Computed values

r2SCAN run on Ga2O3 in P63/mmc finished: bulk modulus = 216 GPa; vs experiment: Ga2O3 (β, C2/m): bulk modulus 202 GPa
r2SCAN run on ZnFe3 in Fm-3m, #225 finished: bulk modulus = 162 GPa
SevenNet-l3i5 (machine-learned potential) run on Fe3Ti2Zr in P4/mmm, #123 finished: bulk modulus = 163 GPa
PBEsol run on Fe4AsP in Imma (remark: not the ground state; doubtful: it relaxed to a cell whose proportions differ from the given one's by over 8%) finished: bulk modulus = 191 GPa
r2SCAN run on CuNdS2 in P21/c, #14 finished: bulk modulus = 81 GPa
r2SCAN run on RhHfGe in Pnma, #62 finished: bulk modulus = 188 GPa
r2SCAN run on Mg4PoSe3 in C2/m, #12 finished: bulk modulus = 57 GPa
PBEsol run on AlNiNb in F-43m, #216 finished: bulk modulus = 163 GPa
r2SCAN run on Mo2SbSe2 in P21/m, #11 finished: bulk modulus = 86 GPa
r2SCAN+U+rVV10 run on Zn2WO4 in C2/c finished: bulk modulus = 97 GPa
r2SCAN run on Pd5B in P21/c finished: bulk modulus = 173 GPa
r2SCAN+U run on iron(II) titanate in Cc, #9 finished: bulk modulus = 178 GPa; vs experiment: FeTiO3 (ilmenite, R-3): bulk modulus 177 GPa (isothermal, K' fixed at 4, high-pressure X-ray diffraction)
r2SCAN run on AuPt3Y2Ge4 in P-4m2, #115 finished: bulk modulus = 137 GPa
r2SCAN run on CaPF7 in P-1, #2 finished: bulk modulus = 45 GPa
r2SCAN+rVV10 run on PdTlRbBr4 in Pmmm, #47 finished: bulk modulus = 16 GPa
r2SCAN run on DyMnB4 in Pbam finished: bulk modulus = 194 GPa
r2SCAN run on CeIrGe in Pnma finished: bulk modulus = 125 GPa
r2SCAN run on Ca2CuAl in Amm2 finished: bulk modulus = 36 GPa
r2SCAN run on Zn2Pt9Zr in P4/mmm, #123 finished: bulk modulus = 236 GPa
r2SCAN run on CaTa2N4 in Ama2 finished: bulk modulus = 154 GPa
r2SCAN run on YAu2Ga2 in P4/nmm finished: bulk modulus = 111 GPa
Stillinger-Weber (force field) run on ZnHg3S2Se2 in Cmm2, #35 finished: bulk modulus = 64 GPa
r2SCAN+rVV10 run on Pb2HgO2Cl2 in C2/m finished: bulk modulus = 41 GPa
r2SCAN run on Zn16Hf7WO32 in C2/m finished: bulk modulus = 108 GPa